DFT results

Compound, Space group, Method, "Mean surface energy of the equilibrium shape, from slabs that a learned potential relaxed and DFT didn't [J/m²]", "Share of the equilibrium shape on its main form of face, from slabs that a learned potential relaxed and DFT didn't [%]", "Flatness of the equilibrium shape, from slabs that a learned potential relaxed and DFT didn't", "Elongation of the equilibrium shape, from slabs that a learned potential relaxed and DFT didn't", "Sphericity of the equilibrium shape, from slabs that a learned potential relaxed and DFT didn't"
CsCu3O4, "P4/mmm, tetragonal", "a learned potential, on slabs that it relaxed and DFT didn't", 0.54, 52, 2.73, 1, 0.80